First-principles data

Task: estimate the r2SCAN, harmonic result for SnLa$_2$CaO$_6$ (No. 148).
Answer: ratio of the lowest phonon gap's upper edge to its lower (1 if there is no gap) by r2SCAN 1.03, zero-point energy by r2SCAN 55.3 meV per atom and vibrational entropy at 298 K by r2SCAN 240 J/(mol K)

Task: estimate the r2SCAN+rVV10, harmonic result for Hg$_4$NaRb (No. 191).
Answer: ratio of the lowest phonon gap's upper edge to its lower (1 if there is no gap) by r2SCAN 1.23, zero-point energy by r2SCAN 12.6 meV per atom and vibrational entropy at 298 K by r2SCAN 342.6 J/(mol K)